Crystal  Method  Remark  Computed electronic gap counting tail states [eV]
amorphous Si87Al13 oxynitride with 19% N  hybrid DFT (HSE06)  a learned potential made the glass  5.170